Calculated properties

r2SCAN+rVV10 run on Bi3Ca8Sb3 [C2] finished: highest phonon frequency = 195 cm-1, mean phonon frequency = 119 cm-1, Debye temperature of the mean phonon frequency = 229 K, widest phonon gap = 25 cm-1, zero point energy = 22.2 meV/atom, isochoric specific heat at 298 K = 0.258 J/(g K)